With MPB, on r2SCAN with the gap of HSE06, we obtain for monoclinic Be$_{5}$N$_{6}$Si$_{2}$ (space group C2/c, No. 15) a shortest anomalous-dispersion wavelength λ$_{min}$ of a waveguide of 480 nm.